Computed values

| Compound | Symmetry | Theory | Result |
|---|---|---|---|
| In3PTe3 | Pmn21, No. 31 | r2SCAN+rVV10 | density of states effective mass for electrons 0.10 m_e; conduction band effective density of states N_c at 300 K 7.9e+17 per cm³; energy of the next conduction band above the lowest one 0.57 eV; effective hole mass 0.52 m_e; DOS effective mass m*_DOS (holes) 1.3 m_e; effective DOS N_v (T = 300 K) 3.9e+19 per cm³ |
| BiLaCaBaO6 | P42/nnm, No. 134 | r2SCAN | density of states effective mass for electrons 0.94 m_e; conduction band effective density of states N_c at 300 K 2.3e+19 per cm³; energy of the next conduction band above the lowest one 0.00 eV; effective hole mass 3.5 m_e; DOS effective mass m*_DOS (holes) 6.5 m_e; effective DOS N_v (T = 300 K) 4.1e+20 per cm³ |
| FeK3S3 | P21/c, No. 14 | r2SCAN+rVV10 | density of states effective mass for electrons 16 m_e; conduction band effective density of states N_c at 300 K 1.6e+21 per cm³; ΔE to next CB (same spin) 0.00 eV; effective hole mass 20 m_e; DOS effective mass m*_DOS (holes) 14 m_e; effective DOS N_v (T = 300 K) 1.3e+21 per cm³ |
| CoZnBi2O6 | R3, No. 146 | r2SCAN+U | density of states effective mass for electrons 1.2 m_e; conduction band effective density of states N_c at 300 K 3.2e+19 per cm³; ΔE to next CB (same spin) 2.29 eV; effective hole mass 7.5 m_e; DOS effective mass m*_DOS (holes) 16 m_e; effective DOS N_v (T = 300 K) 1.5e+21 per cm³ |
| Co3BiRb2F12 | C2/m, No. 12 | r2SCAN+U | density of states effective mass for electrons 5.8 m_e; conduction band effective density of states N_c at 300 K 3.5e+20 per cm³; ΔE to next CB (same spin) 0.22 eV; energy separation to the opposite-spin conduction band minimum 2.64 eV; effective hole mass 11 m_e; DOS effective mass m*_DOS (holes) 7.8 m_e |
| SnScRbI6 | P312, No. 149 | r2SCAN+rVV10 | density of states effective mass for electrons 15 m_e; conduction band effective density of states N_c at 300 K 1.5e+21 per cm³; energy of the next conduction band above the lowest one 0.00 eV; effective hole mass 4.7 m_e; DOS effective mass m*_DOS (holes) 6.3 m_e; effective DOS N_v (T = 300 K) 3.9e+20 per cm³ |
| SnTiO4 | I41md, No. 109 | r2SCAN | density of states effective mass for electrons 1.2 m_e; conduction band effective density of states N_c at 300 K 3.2e+19 per cm³; energy of the next conduction band above the lowest one 0.48 eV; effective hole mass 1.8 m_e; DOS effective mass m*_DOS (holes) 1.8 m_e; effective DOS N_v (T = 300 K) 6e+19 per cm³ |
| C12H14ClN3 | P-1, No. 2 | r2SCAN+rVV10 | density of states effective mass for electrons 3.6 m_e; conduction band effective density of states N_c at 300 K 1.7e+20 per cm³; energy of the next conduction band above the lowest one 0.01 eV; effective hole mass 3.5 m_e; DOS effective mass m*_DOS (holes) 3.7 m_e; effective DOS N_v (T = 300 K) 1.8e+20 per cm³ |
| C9H12INO3 | P21, No. 4 | r2SCAN+rVV10 | density of states effective mass for electrons 7.0 m_e; conduction band effective density of states N_c at 300 K 4.6e+20 per cm³; energy of the next conduction band above the lowest one 0.06 eV; effective hole mass 15 m_e; DOS effective mass m*_DOS (holes) 9.6 m_e; effective DOS N_v (T = 300 K) 7.5e+20 per cm³ |
| TaClF8 | Pcca, No. 54 | r2SCAN+rVV10 | density of states effective mass for electrons 9.1 m_e; conduction band effective density of states N_c at 300 K 6.9e+20 per cm³; energy of the next conduction band above the lowest one 0.00 eV; effective hole mass 23 m_e; DOS effective mass m*_DOS (holes) 16 m_e; effective DOS N_v (T = 300 K) 1.6e+21 per cm³ |
| ZnSi23 | Pm-3n, No. 223 | r2SCAN | density of states effective mass for electrons 2.1 m_e; conduction band effective density of states N_c at 300 K 7.6e+19 per cm³; energy of the next conduction band above the lowest one 0.00 eV; effective hole mass 0.62 m_e; DOS effective mass m*_DOS (holes) 1.2 m_e; effective DOS N_v (T = 300 K) 3.4e+19 per cm³ |
| MnAcO2S | Cmcm, No. 63 | r2SCAN | density of states effective mass for electrons 7.8 m_e; conduction band effective density of states N_c at 300 K 5.5e+20 per cm³; ΔE to next CB (same spin) 0.00 eV; effective hole mass 3.1 m_e; DOS effective mass m*_DOS (holes) 6.2 m_e; effective DOS N_v (T = 300 K) 3.9e+20 per cm³ |
| RbAsS3 | P21, No. 4 | r2SCAN+rVV10 | density of states effective mass for electrons 1.3 m_e; conduction band effective density of states N_c at 300 K 3.6e+19 per cm³; energy of the next conduction band above the lowest one 0.22 eV; effective hole mass 1.7 m_e; DOS effective mass m*_DOS (holes) 3.2 m_e; effective DOS N_v (T = 300 K) 1.4e+20 per cm³ |
| Pu2CaCl8 | C2/m, No. 12 | r2SCAN+rVV10 | density of states effective mass for electrons 33 m_e; conduction band effective density of states N_c at 300 K 4.7e+21 per cm³; ΔE to next CB (same spin) 0.00 eV; DOS effective mass m*_DOS (holes) 27 m_e; effective DOS N_v (T = 300 K) 3.6e+21 per cm³; energy offset ΔE to the next same-spin valence band 0.00 eV |
| C20H10F8O4 | P-1, No. 2 | r2SCAN+rVV10 | density of states effective mass for electrons 4.1 m_e; conduction band effective density of states N_c at 300 K 2.1e+20 per cm³; energy of the next conduction band above the lowest one 1.57 eV; effective hole mass 3.4 m_e; DOS effective mass m*_DOS (holes) 4.3 m_e; effective DOS N_v (T = 300 K) 2.2e+20 per cm³ |
| AgNO3 | P21212 | r2SCAN | density of states effective mass for electrons 4.0 m_e; conduction band effective density of states N_c at 300 K 2e+20 per cm³; energy of the next conduction band above the lowest one 0.02 eV; effective hole mass 4.4 m_e; DOS effective mass m*_DOS (holes) 6.5 m_e; effective DOS N_v (T = 300 K) 4.1e+20 per cm³ |